Calculated properties

When Ba₃AsP₂ (space group P6̄2m, #189) is calculated with r2SCAN+rVV10, the electric field gradient (EFG) Vzz at arsenic nuclei is 27.1 ×10²¹ V/m², the arsenic electric field gradient (EFG) asymmetry parameter is 0.00, the size of the As NMR quadrupolar coupling CQ is 204 MHz, the maximum arsenic nuclear quadrupole resonance (NQR) frequency is 102 MHz, the electric field gradient (EFG) Vzz at phosphorus nuclei is 11.8 ×10²¹ V/m² and the phosphorus electric field gradient (EFG) asymmetry parameter is 0.00.
When Na₃KCl₄ (space group Cmmm, #65) is calculated with r2SCAN+rVV10, the ΔE_hull is 25 meV/atom, the cohesive energy Ec is 3.35 eV per atom and the volumetric mass density is 2.18 g cm⁻³.
When La2PtO4 (space group I4/mmm) is calculated with r²SCAN, the L* value is 49, the CIELAB a* (+ red, − green) is -1, the b* is -2 and the chroma C* is 3.
We ran BEEF-vdW on Ir₆AgPt (space group P4/mmm, #123) and found that its volume is 15 Å³/atom.
We ran BLYP on CuCN₂ (space group Cmcm, #63) and found that its density of states within about 0.4 eV of the Fermi energy is 0.529 states/eV per atom.
When Ag₃Pd₆Ge (space group P2₁/m, #11) is calculated with r²SCAN, the bulk elastic modulus is 141 GPa.
We ran r²SCAN on CdLi₂SiO₄ (space group Pmn2₁, #31) and found that its per-axis rms displacement of Li atoms from equilibrium at 298 K is 0.104 Å, its per-axis rms displacement of Cd atoms from equilibrium at 298 K is 0.095 Å, its per-axis rms displacement of Si atoms from equilibrium at 298 K is 0.072 Å and its per-axis rms displacement of O atoms from equilibrium at 298 K is 0.088 Å.
When V₂TiZrN₂ (space group Pm, #6) is calculated with r²SCAN, the density of states within about 0.2 eV of the Fermi energy is 0.504 states/eV per atom, the directionally averaged bare plasma frequency is 2.582 eV and the direction-averaged resistivity scaling figure of merit (ρ0λ) is 19.34 10⁻¹⁶ Ω m².
We ran r²SCAN on Al₄AuCaGe₂ (space group R3̄m, #166) (remark: metallic, and in good metals electrons carry most of the heat) and found that its Pugh's ratio B/G is 1.62, its longitudinal wave speed cL is 5.26 km s⁻¹, its speed of sound (transverse waves) is 3.06 km s⁻¹, its average sound velocity is 3.40 km s⁻¹, its Debye characteristic temperature is 371 K and its minimum phonon thermal conductivity is 0.85 W m-1 K-1.
When a-Fe₀.₄₄Co₀.₃₆B₀.₂ is calculated with r²SCAN (remark: a learned potential made the glass), the harmonic cV at 500 K is 0.490 J/(g K) and the harmonic cV at 600 K is 0.499 J/(g K).
We ran PBEsol on TaW2Mo5 (space group I4/mmm) (remark: without LO-TO splitting) and found that its highest-frequency Γ mode without LO–TO splitting is 257 cm-1.
When Ga4BiAs3 (space group Amm2) is calculated with r2SCAN+rVV10, the average phonon frequency is 163 cm-1, the first-moment Debye temperature is 313 K, the widest phononic band gap is 0 cm-1, the vibrational zero-point energy is 30.3 meV/atom and the specific heat at constant volume at 298 K is 0.263 J/(g K).